Computed values

monoclinic Al2 Au4 Cu3 [#12]; r²SCAN; imaginary part of the interband dielectric function at 0.5 eV 55; imaginary part of the interband dielectric function at 0.75 eV 21; imaginary part of the interband dielectric function at 1 eV 11; imaginary part of the interband dielectric function at 1.25 eV 6.2; imaginary part of the interband dielectric function at 1.5 eV 4.6; imaginary part of the interband dielectric function at 2 eV 7.8
tetragonal C1 Gd2 Ge2 Sc2 [#139]; r²SCAN; formation enthalpy -0.96 eV per atom
Y3ScC2S2 [P3m1]; r²SCAN; pressure coefficient of the band gap dE_g/dP -21.1 meV/GPa; computed derivative of the band gap with respect to ln V 2.43 eV; computed derivative of the smallest direct gap with respect to ln V 2.31 eV; inverse volume compressibility 115 GPa
orthorhombic Pd3 Rb2 S6 U1 [#69]; r²SCAN; distance to the convex hull 0.0 meV/atom; energy of cohesion 4.22 eV per atom; density ρ 5.01 g cm⁻³; E_form (SOC) -1.144 eV per atom
monoclinic Ag2 Ba1 S2 Si1 Te2 [#5]; r2SCAN+rVV10; computed band-gap energy 0.85 eV
Na2Sn(C2O4)2 [C2/c]; r²SCAN; O 2p PDOS per atom integrated over occupied states 4.7; VBM-referenced center of mass of the occupied O 2p partial DOS -3.86 eV
a-Mg0.38Al0.31Si0.31O1.465; r2SCAN+rVV10 (remark: a learned potential made the glass); cv (harmonic, 500 K) 1.02 J g⁻¹ K⁻¹; cv (harmonic, 600 K) 1.08 J g⁻¹ K⁻¹
Sc4Mg5Zr4 [I4/m]; r²SCAN; m(Sc) 0.44 Bohr magnetons; m(Zr) 0.05 Bohr magnetons